Calculated properties

YS₂ in P2₁/c / DFT (PBEsol) / conventional cell volume: 231.7 Å³ / number of formula units Z: 4
InTiReO₇ in R3 / r2SCAN meta-GGA / cell volume (hexagonal axes, Z = 3): 603.9 Å³
Cu3Au-type ScIr₃ / DFT (PBEsol) / cell volume (Z = 1): 59.29 Å³
BaCaO4 in Cmmm / r2SCAN meta-GGA / unit-cell volume (12 atoms): 175.0 Å³
Mg₂Pt₄Cu₃ in C2/m / r2SCAN meta-GGA / unit cell volume: 255.6 Å³ / number of formula units Z: 2
CrSnSeO₄ in R3̄m / r²SCAN+U+rVV10 / unit cell volume (hexagonal axes): 541.0 Å³ / number of atoms in the cell: 42 / volume per atom: 12.88 Å³
ScCo₆Ge₄Si₂ in P6/mmm / r2SCAN meta-GGA / volume of the unit cell: 161.6 Å³ / number of formula units Z: 1
TaMoN in I4̄m2 / PET-OMAD-S (machine-learned potential) / volume of the conventional unit cell (Z = 4): 148.1 Å³ / volume per atom: 12.34 Å³